formula; space group; theory; result
rhombohedral CuGaC4P3N; R3m; r2SCAN meta-GGA; "cell volume (hexagonal axes) 787.2 Å³; number of formula units Z 3; volume per atom 26.24 Å³"
orthorhombic NbRh; Pmma; r2SCAN meta-GGA; "cell volume 187.7 Å³; number of atoms in the cell 12"
monoclinic La2B5; P21/c; r2SCAN meta-GGA; cell volume (Z = 4) 401.2 Å³
tetragonal LaRh2Zn4; I4/mmm; MACE-MPA-0 (machine-learned potential); cell volume (14 atoms) 238.2 Å³
A15 V3Sb; Pm-3n; DFT (PBEsol); "cell volume (Z = 2) 115.6 Å³; volume per atom 14.44 Å³"
scheelite lutetium orthovanadate; -; DFT (PBEsol); "cell volume (Z = 4) 268.5 Å³; volume per atom 11.19 Å³"
fluorite ceria; -; PET-OMat-S+D3(BJ) (machine-learned potential); cell volume (Z = 4) 160.3 Å³
hexagonal TlGaSSe; P63mc; rVV10; "cell volume 216.4 Å³; number of atoms in the cell 8; volume per atom 27.05 Å³"
orthorhombic Mg6Ni5; Immm; r2SCAN meta-GGA; cell volume (22 atoms) 328.7 Å³
monoclinic Y4AgTe; P21/m; r²SCAN+rVV10; "cell volume 331.4 Å³; number of formula units Z 2; volume per atom 27.62 Å³"
VGeH; P-6m2; DFT (PBE); cell volume (Z = 1) 32.03 Å³
monoclinic K3Cu4Co2S6; C2/m; r2SCAN meta-GGA; "cell volume 580.5 Å³; number of atoms in the cell 30"
AlN; F-43m; DFT-LDA; "cell volume 82.33 Å³; number of atoms in the cell 8"
trigonal TiPtS3Te; P3m1; rev-vdW-DF2; cell volume (6 atoms) 124.1 Å³
SrMgAu; Pnma; DFT (PBEsol); "cell volume 306.7 Å³; number of formula units Z 4"
trigonal BaGaSiH; P3m1; DFT (PBEsol); cell volume (4 atoms) 79.55 Å³
cubic CoNi; Pm-3m; HSE06 hybrid DFT; "cell volume 22.98 Å³; number of formula units Z 1"
orthorhombic Ca2Au6In3; Cmmm; r2SCAN meta-GGA; "cell volume 497.4 Å³; number of formula units Z 2"
pyrite-type platinum diphosphide; Pa-3; DFT (PBEsol); "cell volume 184.7 Å³; number of formula units Z 4"
monoclinic SnPt2STe4Se; Cm; DFT (PBEsol); "cell volume 439.7 Å³; number of formula units Z 2"
hexagonal HfZrAl; P63/mmc; r2SCAN meta-GGA; cell volume (6 atoms) 120.9 Å³
tetragonal MgSnO2; P4/nmm; DFT-LDA; cell volume (Z = 2) 132.9 Å³
rhombohedral Zn5SSe4; R3m; DFT (PBEsol); cell volume (hexagonal axes, 30 atoms) 651.3 Å³
trigonal Ba2CaTa3O9; P-3m1; SevenNet-l3i5 (machine-learned potential); "cell volume (15 atoms) 206.3 Å³; volume per atom 13.75 Å³"